At the r²SCAN level, dolomite-type BaSn(BO₃)₂ shows a unit-cell volume (hexagonal axes) of 387.6 Å³ and a number of formula units Z of 3.
At the r²SCAN level, Zr₃Co [Cmcm] shows a unit-cell volume of 318.9 Å³, a number of atoms in the cell of 16 and a volume per atom of 19.93 Å³.